First-principles data

monoclinic Hf₂TaVS₄Se₄ (No. 12); PBEsol+DMFT; electronic specific heat coefficient 69.43 mJ/(mol K²)
Ni2Se3S (C2/m), C2/m order with 42% unlike pairs; PBEsol+DMFT; electronic specific heat coefficient 7.110 mJ/(mol K²)